{"formula": "orthorhombic lanthanum indium oxide", "sg": "Pnma", "case": "substitutional Zr on the La site", "xc": "r²SCAN with HSE06 band edges", "remark": "further charges may be stable", "transition level above valence band (+1/-1) [eV]": 4.24}
{"formula": "YAuZn3", "sg": "Cmcm", "xc": "r2SCAN", "states at the Fermi level [per eV per atom]": 0.43}
{"formula": "Tb₃CoNi intermetallic", "sg": "C2/m", "xc": "r2SCAN", "remark": "4f moments left out", "largest atomic moment [μB]": 1.16, "magnetisation [T]": 0.00, "size of the spin polarisation at Fermi level [%]": 0.00, "lead of parallel spins over the best other order [meV per magnetic atom]": -19}
{"formula": "Ta2TiV2N5", "sg": "P3m1", "xc": "r²SCAN+SOC", "density of states within about 0.2 eV of the Fermi level [states/eV per atom]": 0.299}
{"formula": "half-Heusler RhHfSb(100)", "sg": "F4̄3m", "case": "half a layer of Rh termination above HfSb, from the bulk band edges", "xc": "HSE06", "surface electron affinity [eV]": 2.87}
{"formula": "FePdOTe", "sg": "P4/nmm", "case": "P = 4.5 GPa", "xc": "PBEsol+SOC", "density of states within about 0.2 eV of the Fermi level [states/eV per atom]": 0.788, "largest spin moment on one atom [μB]": 2.724, "largest orbital moment on one atom, in size [μB]": 0.033}
{"formula": "a-Ge₁₆Sb₁₉Te₂₂Se₄₃", "xc": "r²SCAN+rVV10", "remark": "a learned potential made the glass; this method failed its lab check; its conductivities tend to be low", "Allen-Feldman thermal conductivity at 300 K [W/(m K)]": 0.139, "thermal diffusivity at 300 K [mm²/s]": 0.112}
{"formula": "lanthanum silver oxide (LaAg₂O₄)", "sg": "C2/c", "xc": "r²SCAN and HSE06", "electronic permittivity": 6.88, "ionic permittivity": 8.26, "refractive index": 2.62, "birefringence": 0.428, "reflectance below the gap": 0.201, "electronic polarisability [Å³ per formula unit]": 15.3}
{"formula": "delafossite CuRhO2", "sg": "R-3m", "xc": "r2SCAN", "electron Frohlich coupling": 0.148, "electron polaron binding [meV]": 11, "electron polaron mass [m_e]": 0.60, "hole Frohlich coupling": 0.295, "hole polaron binding [meV]": 23, "hole polaron mass [m_e]": 2.3}
{"formula": "TiTa₈ intermetallic", "sg": "I4/mmm", "xc": "r2SCAN", "remark": "metallic, and in good metals electrons carry most of the heat", "bulk over shear modulus": 3.58, "longitudinal sound speed [km/s]": 4.07, "transverse sound speed [km/s]": 1.84, "mean sound speed [km/s]": 2.07, "Debye temperature [K]": 236, "minimum lattice thermal conductivity [W/(m K)]": 0.63}
{"formula": "SrMgSn2Cl8", "sg": "P2/m", "xc": "r²SCAN+rVV10 shifted to the HSE06 gap", "refractive index at long wavelengths": 1.93, "electronic permittivity": 3.73, "refractive index at 589 nm": 2.00, "birefringence at long wavelengths": 0.038, "birefringence at 589 nm": 0.042, "Abbe number": 19}
{"formula": "Sc3ZnC", "sg": "Pm-3m", "xc": "TASK", "remark": "doubtful: the average over energy may be far from the value at the Fermi level itself, and can even change the other way", "density of states within about 0.2 eV of the Fermi level [states/eV per atom]": 1.018}